DFT results

Within r²SCAN, manganese iron silicide (MnFeSi2) (space group #4) is found to have a bulk modulus of 192 GPa.

Within r²SCAN, neutral aluminum on the nickel site (Al_Ni) (site 2 of 4) in nickel aluminum germanide (Ni9Al2Ge) (space group #123) (supercell of 48 atoms) is found to have a density of states within about 0.4 eV of the Fermi level of 0.596 states/eV per atom, a spin polarisation near the Fermi level of -33.65 %, a net spin moment of the cell of 5.885 μB and a largest spin moment on one atom of 0.281 μB.

Within r²SCAN, the intermetallic GdRh2(100) surface (space group #227) (outermost layer a half-occupied layer of Gd, subsurface 2 Rh) is found to have a surface energy of 1.84 J/m².

thallium scandium plutonium bromide (TlScPuBr6) (space group #163) was studied in r2SCAN+U, where its site moments (Sc) equals 0.17 μB and its site moments (Pu) equals 5.42 μB.

lanthanum titanium sulfide (La2TiS5) (space group #62) was studied in r²SCAN, where its rms displacement at 298 K (S, a) equals 0.090 Å, its rms displacement at 298 K (S, b) equals 0.083 Å and its rms displacement at 298 K (S, c) equals 0.087 Å.

Manganese substituting for tellurium (Mn_Te) in P2Te2O9 (space group #9) (4a site at (0.03, 0.47, 0.06)) was studied in HSE, where its transition level above valence band (-2/-3) equals 4.72 eV and its transition level below conduction band (-2/-3) equals 0.35 eV.

Within r²SCAN, intermetallic La2Ir3PtSn4 (space group #115) is found to have an electrons per atom (filled shells, La 5d) of 2.0, a band centre from the Fermi level (filled shells, La 5d) of -2.47 eV, an electrons per atom (filled shells, La 4f) of 0.2, a band centre from the Fermi level (filled shells, La 4f) of -1.74 eV, an electrons per atom (filled shells, Ir 5d) of 8.2 and a band centre from the Fermi level (filled shells, Ir 5d) of -2.53 eV.

Within r²SCAN, PdNi3Ti2ZrAs4 (space group #6) is found to have a plasma frequency of 0.86 eV, a rms Fermi velocity of 1.63 ×10⁵ m/s, a resistivity times mean free path of 118 ×10⁻¹⁶ Ω m², a lowest plasma frequency of 0.65 eV, a highest plasma frequency of 0.98 eV and a resistivity times mean free path along best axis of 88.8 ×10⁻¹⁶ Ω m².

Within r²SCAN, Y4GeO8 (space group #62) is found to have a volume of 13.5 Å³ per atom.

CaAg4P2 (space group Cmmm) (at 5 GPa) was studied in HSE (remark: without LO-TO splitting), where its highest zone-center phonon equals 460 cm⁻¹.

intermetallic La3MgCo (space group #12) was studied in r²SCAN, where its plasma frequency equals 2.15 eV, its rms Fermi velocity equals 2.28 ×10⁵ m/s, its resistivity times mean free path equals 26.3 ×10⁻¹⁶ Ω m², its lowest plasma frequency equals 2.06 eV, its highest plasma frequency equals 2.26 eV and its resistivity times mean free path along best axis equals 23.9 ×10⁻¹⁶ Ω m².

Within r²SCAN, zirconium platinum carbide (Zr4PtC2) (space group #63) is found to have a shear modulus of 99.1 GPa, a Young's modulus of 251 GPa, a Poisson ratio of 0.27, a density of 8.41 g/cm³, a hydrostatic bulk modulus of 179 GPa and a universal anisotropy index of 0.08.

CoZn2TeO6 (space group #15) was studied in r2SCAN+U, where its energy above hull equals 0.0 meV/atom, its density equals 5.97 g/cm³ and its formation energy with spin-orbit coupling equals -1.484 eV/atom.

CuSi2P3 (space group #9) was studied in r²SCAN, where its gap slope with pressure equals -11.8 meV/GPa, its calculated gap slope with log volume equals 1.25 eV, its calculated least direct gap slope with log volume equals 1.25 eV and its hydrostatic bulk modulus equals 105 GPa.

Within r2SCAN+rVV10, Sb(0001) on V-ended V2AlC(0001) (211 MAX structure) is found to have a work of separation of 2.02 J/m², a work of adhesion (at most twice the metal's surface energy) of 0.601 J/m², a contact angle of 0 degrees and a spacing of 2.30 Å.

The (010) surface of calcium gallium oxide (Ca5Ga6O14) (space group #36) (outermost layer 2 O (out of CaO2), subsurface O, a half-occupied layer of Ga, Ca (out of CaO2) and 2 O, from the bulk band edges) was studied in r²SCAN, where its surface electron affinity equals 2.73 eV.

Within HSE06 + spin-orbit coupling, a GaP/GaAs1−xPx (x = 0.125) heterostructure, (110) orientation, at the in-plane lattice constant of GaP is found to have an electron barrier from the first layer into the second of -0.279 eV, a hole barrier from the first layer into the second of -0.701 eV, a calculated first layer's gap of 2.22 eV and a calculated second layer's gap of 1.24 eV.

Within r²SCAN, cesium rubidium thallium fluoride (CsRbTlF3) (space group #11) is found to have a volume of 24.7 Å³ per atom.

Within HSE, a random solid solution of CuxAg1−xInTe2 (x = 0.1) (space group #122) is found to have a calculated band gap with spin-orbit coupling of 0.80 eV and a calculated gap bowing of 0.10 eV.

Within r2SCAN+rVV10, barium yttrium sulfide (Ba2YS3) (space group #12) is found to have a formation energy of -2.37 eV per atom.

Within HSE06+BSE, yttrium palladium oxide (Y2Pd2O5) (space group #84) is found to have an energy of the lowest bright exciton of 2.759 eV.

Within r²SCAN, intermetallic Ta2Zn3Al3 (space group #47) is found to have a permittivity at 633 nm (ε1) of 4.9 and a permittivity at 633 nm (ε2) of 16.

Ti6WSn (space group Amm2) was studied in r²SCAN, where its elastic constant (C44) equals 77.8 GPa, its elastic constant (C55) equals 32.9 GPa and its elastic constant (C66) equals 66.1 GPa.

Within PET-OMat-S (machine-learned potential), GdC2 (space group C2/m) is found to have a shear modulus (Hill average) of 47.76 GPa, a Young's modulus (Hill average) of 119.2 GPa, a Poisson's ratio (Hill average) of 0.248, a longitudinal speed of sound in a polycrystal of 4.423 km/s, a transverse speed of sound in a polycrystal of 2.562 km/s and an elastic Debye temperature of 353.0 K.